{"formula": "C6H16In2N2Se5", "sg": "C2/c", "xc": "r2SCAN+rVV10", "Bader partial charge averaged over N sites [e]": -1.13, "Bader partial charge averaged over H sites [e]": 0.19, "Bader partial charge averaged over In sites [e]": 1.11, "Bader partial charge averaged over C sites [e]": 0.10, "Bader partial charge averaged over Se sites [e]": -0.73}